trigonal Hf4Ge2CN (P-3m1) | r²SCAN | formation energy relative to the convex hull 94 meV atom⁻¹ | E_coh 6.74 eV atom⁻¹ | total DOS at the Fermi energy 0.35 per eV per atom | Sommerfeld constant without mass enhancement 6.64 mJ/(mol K²) | ρ 11.86 g/cc | ΔEf with SOC -1.036 eV atom⁻¹
monoclinic Pb2NaIO6 (P21/c) | r²SCAN | constant-volume heat capacity at 50 K 61 J/(mol K) | constant-volume heat capacity at 100 K 108 J/(mol K) | constant-volume heat capacity at 200 K 168 J/(mol K) | constant-volume heat capacity at 298 K 201 J/(mol K) | constant-volume heat capacity at 600 K 234 J/(mol K) | constant-volume heat capacity at 1000 K 244 J/(mol K)
orthorhombic Ca3SiO (Pnma) | r²SCAN | constant-volume heat capacity at 50 K 23.0 J/(mol K) | constant-volume heat capacity at 100 K 62.0 J/(mol K) | constant-volume heat capacity at 200 K 99.5 J/(mol K) | constant-volume heat capacity at 298 K 112.0 J/(mol K) | constant-volume heat capacity at 600 K 121.5 J/(mol K) | constant-volume heat capacity at 1000 K 123.5 J/(mol K)
glassy La0.85Ta0.09Hf0.06O1.62 | r2SCAN+rVV10 (remark: a learned potential made the glass) | S_vib(300 K) 3.12 k_B per atom | zero-point energy 51.3 meV atom⁻¹
Ni2AsSe2, isolated sheet, bilayer, one layer rotated by 180°, Se directly above As | PBEsol+DMFT | Sommerfeld coefficient γ 7.280 mJ/(mol K²)
Sr6Ca2CoFe7O24 (Cmm2) | r2SCAN+U | formation energy relative to the convex hull 27 meV atom⁻¹ | total DOS at the Fermi energy 0.10 per eV per atom | Sommerfeld constant without mass enhancement 9.2 mJ/(mol K²) | ρ 5.31 g/cc
Sc4GaGeO (Cmcm) | r²SCAN | formation energy relative to the convex hull 74 meV atom⁻¹ | E_coh 5.10 eV atom⁻¹ | total DOS at the Fermi energy 0.61 per eV per atom | Sommerfeld constant without mass enhancement 10.01 mJ/(mol K²) | ρ 4.39 g/cc
Sr4Bi11 (P-1) | r2SCAN+rVV10 | formation energy relative to the convex hull 107 meV atom⁻¹ | E_coh 2.86 eV atom⁻¹ | total DOS at the Fermi energy 0.47 per eV per atom | Sommerfeld constant without mass enhancement 16.5 mJ/(mol K²) | ρ 8.74 g/cc | ΔEf with SOC -0.476 eV atom⁻¹
orthorhombic intermetallic La4CoPt3 (Pmm2) | r²SCAN | formation energy relative to the convex hull 75 meV atom⁻¹ | E_coh 5.60 eV atom⁻¹ | total DOS at the Fermi energy 0.67 per eV per atom | Sommerfeld constant without mass enhancement 12.64 mJ/(mol K²) | ρ 10.06 g/cc | ΔEf with SOC -0.883 eV atom⁻¹
orthorhombic palladium indium phosphide (Pd8In2P) (Immm) | r²SCAN | formation energy relative to the convex hull 68 meV atom⁻¹ | E_coh 4.22 eV atom⁻¹ | total DOS at the Fermi energy 0.37 per eV per atom | Sommerfeld constant without mass enhancement 9.7 mJ/(mol K²) | ρ 10.58 g/cc
tetragonal intermetallic MgNi4Al3 (P4/mmm) | r²SCAN | formation energy relative to the convex hull 3 meV atom⁻¹ | E_coh 4.44 eV atom⁻¹ | total DOS at the Fermi energy 0.44 per eV per atom | Sommerfeld constant without mass enhancement 8.40 mJ/(mol K²) | ρ 5.75 g/cc
monoclinic sodium chromium titanium sulfide (Na2Cr2TiS6) (C2/m) | r²SCAN | vibrational entropy at 50 K 19 J/(mol K) | vibrational entropy at 100 K 78 J/(mol K) | vibrational entropy at 200 K 201 J/(mol K) | vibrational entropy at 298 K 295 J/(mol K) | vibrational entropy at 600 K 476 J/(mol K) | vibrational entropy at 1000 K 614 J/(mol K)